Calculated properties

We ran r²SCAN on YIr4Si2 (space group P42/mnm) and found that its resistivity × MFP, worst axis is 24.8 ×10⁻¹⁶ Ω m².
We ran r²SCAN on a neutral As vacancy in orthorhombic Ca2BiO6As (space group Cmc21, orthorhombic) (As-rich conditions) and found that its E_f (unrelaxed) is 12.74 eV and its change in total magnetization is 1 Bohr magnetons.
We ran HSE06 on FeO (space group Cmc21) (on the lattice of MnO) (remark: doubtful: it relaxed to a cell whose proportions differ from the given one's by over 8%) and found that its calculated energy gap is 1.2 eV.
When an Al atom occupying a Si lattice site in paracelsian-type Ga2SrSi2O8 (4e site (0.06, 0.08, 0.74)) is calculated with r²SCAN with HSE06 band edges (remark: further charges may be stable), the (0/-1) charge transition level above the VBM is 2.10 eV and the (0/-1) charge transition level below the CBM is 3.86 eV.
When InSe(0001) [P63/mmc] with an In6S7(101) [P21/m] overlayer is calculated with r²SCAN+rVV10 with HSE06 band edges, the valence band offset of In6S7 with respect to InSe is 0.841 eV and the conduction band offset of In6S7 with respect to InSe is 0.424 eV.
We ran r²SCAN on GaTi4Se8 (space group F-43m) and found that its normalized first moment of the occupied Se 4p projected density of states about E_F is -3.34 eV.
When Zr2Rh5Ir (space group Pbam) is calculated with r²SCAN, the Drude plasma energy ħΩ_p is 5.05 eV, the root-mean-square Fermi velocity is 4.44 ×10⁵ m/s, the bulk resistivity × electron mean free path is 9.33 ×10⁻¹⁶ Ω m², the ħω_p,min is 4.72 eV, the ħω_p (max) is 5.52 eV and the ρ_0λ along the best axis is 8.08 ×10⁻¹⁶ Ω m².
We ran r²SCAN+rVV10 on triclinic C10H18Cl3EuN2O5 (space group P-1, triclinic) and found that its H–O nearest-neighbor distance is 0.97 Å, its H–C nearest-neighbor distance is 1.08 Å, its N–C nearest-neighbor distance is 1.34 Å, its H–Cl nearest-neighbor distance is 2.03 Å and its Eu–O nearest-neighbor distance is 2.37 Å.
We ran r²SCAN on tetragonal intermetallic Rh3IrPt4 (space group I4/mmm, tetragonal) (remark: metallic, and in good metals electrons carry most of the heat) and found that its bulk-to-shear modulus ratio is 2.43, its longitudinal elastic wave velocity (v_l) is 4.94 km/s, its shear wave velocity is 2.55 km/s, its v_m is 2.85 km/s, its Debye characteristic temperature is 348 K and its minimal lattice thermal conductivity (k_min) is 0.94 W m⁻¹ K⁻¹.
We ran HSE06 on triclinic potassium molybdenum fluoride KMoF4 (space group P-1, triclinic) and found that its calculated min. direct gap is 3.64 eV.
We ran r²SCAN+rVV10 on the V3Sn(100) [Pm-3n]/LaZn5(11-21) [P6/mmm] interface and found that its work of separation (WoS) is 2.89 J/m^2, its minimum interfacial distance is 2.63 Å and its contact potential difference (CPD) is 0.80 eV.
We ran r²SCAN on rhombohedral rubidium magnesium mercury fluoride Rb2Mg3HgF12 (space group R-3m, rhombohedral) and found that its mean atomic volume is 16 A^3/atom.
We ran r²SCAN+rVV10 on monoclinic TlRb2TeSe (space group P21/m, monoclinic) and found that its visible light transmittance of a 10 nm film is 78 %, its energy width ΔE of the hyperbolic window is 1.36 eV and its interband ε_2 averaged over 800–2500 nm is 0.52.
When hexagonal vanadium cobalt boride VCo3B2 (space group P6/mmm, hexagonal) is calculated with TASK, the density of states N(E) averaged over approximately E_F ± 0.2 eV is 0.702 states/eV per atom.
When tetragonal intermetallic Zr5MoZn4 (space group P4/mmm, tetragonal) is calculated with r²SCAN, the interband ε_2 averaged over 800–2500 nm is 36.
When monoclinic PaSeBr2 (space group P21/m, monoclinic) is calculated with r²SCAN+rVV10, the hull distance is 75 meV per atom, the E_coh is 4.73 eV/atom, the ρ_calc is 5.68 g/cm³ and the SOC-corrected formation energy is -1.589 eV/atom.